Calculated properties

Compound  Space group  Case  Method  Result
AlCu2S3  Imm2, no. 44  (011) surface, Cu termination above S and Al and, on the other side, S termination above Cu, S and Al  DFT-r2SCAN  mean surface energy 0.55 J/m²; mean tensile surface stress averaged over directions -0.2 N/m
Ga2Zr5C3  R-3m, no. 166  (0001) surface, Zr termination above C and, on the other side, Ga termination above Zr and C  DFT-r2SCAN  mean surface energy 2.04 J/m²; mean tensile surface stress averaged over directions 2.2 N/m
Ni3Ca  R-3m, no. 166  (10-11) surface, Ca termination above Ni and, on the other side, Ni termination above Ca  DFT-r2SCAN  mean surface energy 1.45 J/m²; mean tensile surface stress averaged over directions 2.2 N/m
Al2ZnPt2NiZr3  Amm2, no. 38  (011) surface, half a layer of Zn termination above ZrNiAl and, on the other side, half a layer of Zn termination above Pt  DFT-r2SCAN  mean surface energy 2.06 J/m²; mean tensile surface stress averaged over directions 0.9 N/m
Gd5Y3O12  I212121  (111) surface, ending in 3 O over 3 O and 3 O  DFT-r2SCAN  mean surface energy 1.01 J/m²; filled surface states above valence top 0.45 eV; empty surface states below conduction bottom 0.35 eV; mean tensile surface stress averaged over directions 0.7 N/m
chalcopyrite SnBeAs2  -  (101) surface, half a layer of Be termination above As  DFT-r2SCAN  mean surface energy 0.98 J/m²; mean tensile surface stress averaged over directions 0.9 N/m
ZnSc2Y  Immm, no. 71  (001) surface, Sc termination above Sc and, on the other side, YZn termination above Sc  DFT-r2SCAN  mean surface energy 1.23 J/m²; mean tensile surface stress averaged over directions 0.5 N/m
GaAgSeS  Cc, no. 9  (110) surface, S termination above Ga and, on the other side, Ag termination above Se  DFT-r2SCAN  mean surface energy 0.42 J/m²; mean tensile surface stress averaged over directions -0.1 N/m